Calculated properties

[r²SCAN+D3(BJ)] TiP2O6F2 in P-3, at 0.5 GPa: volume = 12.5 Å³/atom
[r²SCAN+rVV10] I41md NbP(001) on I41/a ZrGeO4(001): shortest distance across = 2.10 Å
[r²SCAN] intermetallic TiPt12Sn3 in P4/mmm: elastic constant (C11) = 303 GPa, elastic constant (C12) = 195 GPa, elastic constant (C13) = 189 GPa, elastic constant (C33) = 298 GPa, elastic constant (C44) = 79.6 GPa, elastic constant (C66) = 94.2 GPa
[r²SCAN] intermetallic CaAg3 in P63/mmc: permittivity at 633 nm (ε1) = -15, permittivity at 633 nm (ε2) = 4.0
[r²SCAN+rVV10] rubidium scandium neptunium sulfide Rb3Sc2NpS6 in C2/m: distance to the next valence band of its spin = 0.12 eV
[r²SCAN] Sr3In2Ga4 in C2/m: shear modulus = 30.3 GPa, Young's modulus = 73.4 GPa, Poisson ratio = 0.21, density = 5.07 g/cm³, hydrostatic bulk modulus = 40.6 GPa, universal anisotropy index = 0.41
[r²SCAN+U] sodium lithium titanium chloride NaLi2TiCl6 in P1: mean Bader charge (Na) = 0.88 e, mean Bader charge (Li) = 0.92 e, mean Bader charge (Ti) = 1.95 e, mean Bader charge (Cl) = -0.78 e
[r²SCAN] titanium niobium carbide Ti3Nb2C4 in C2/m, under biaxial strain of -3.6% in the (010) plane, other dimensions fixed: mean distance to the nearest neighbour = 2.072 Å, shortest distance from Nb to its first shell of neighbours = 2.111 Å, longest distance from Nb to its first shell of neighbours = 2.156 Å